Calculated properties

Compound	Symmetry	Theory	abs. cross section per particle volume (small sphere in water, 400–700 nm) [μm²/μm³]	abs. cross section per particle volume (small sphere in water, 700–1350 nm) [μm²/μm³]
orthorhombic Mg3Ni2Ge3	No. 63	r²SCAN	16	5.5
Ti3Al4C6	R-3m	r²SCAN	12	7.9
cubic TiAl28	No. 217	r²SCAN	3.3	0.90
tetragonal NiPd4Cu5	No. 123	r²SCAN	19	4.6
FeCo4Ni4	I4/mmm	r²SCAN	13	3.9
tetragonal FeCoRh2	No. 119	r²SCAN	10	3.3
Hf3TiIn2C2	P3m1	r²SCAN	15	5.3
CaRuRhGe2	I-4m2	r²SCAN	17	6.8
cubic Ba2NpRuO6	No. 225	r2SCAN+U	2.5	13
rhombohedral YZr3Zn4	No. 166	r²SCAN	15	4.7
hexagonal K2Ni12As7	No. 174	r²SCAN	23	5.6
tetragonal Sc3HfIr12	No. 123	r²SCAN	14	3.4
CaScGa3	Cmcm	r²SCAN	19	6.2
rhombohedral La3Pd8Au	No. 160	r²SCAN	13	4.0
Ni4InSb	Cmcm	r²SCAN	19	3.9
tetragonal Y2GaAlC	No. 123	r²SCAN	16	3.7
orthorhombic Sc4RhCu3	No. 47	r²SCAN	25	8.2
Ba2InBi2	P4/mbm	r2SCAN+rVV10	13	8.0
monoclinic Ag4Te3Se2	No. 12	r2SCAN+rVV10	16	9.2
tetragonal YPd6In	No. 123	r²SCAN	13	5.2
tetragonal TaNbCrMn	No. 99	r²SCAN	7.7	4.6
CuAuSbTe	R-3m	r²SCAN	33	4.4
rhombohedral SrAu9In2	No. 166	r²SCAN	21	4.3
Ca2Bi3	Immm	r2SCAN+rVV10	11	3.1
monoclinic MgPdSn3	No. 12	r²SCAN	11	3.1
monoclinic Cu2Au3Ga2	No. 12	r²SCAN	18	2.6
MoN	Pm-3m	r²SCAN	11	4.3
monoclinic InHf2Te4	No. 10	r2SCAN+rVV10	14	4.3
Zr4GaSi	P4/mcc	r²SCAN	16	5.8
hexagonal CaLaNi4Si2	No. 187	r²SCAN	24	6.2
hexagonal Ti4AlSnC2	No. 187	r²SCAN	13	5.7
tetragonal La2Ir3ZnSb4	No. 115	r²SCAN	15	7.9